r²SCAN run on Tl4SiO4 (space group P-3) finished: unit cell volume (18 atoms) = 375.1 Å³, volume per atom = 20.84 Å³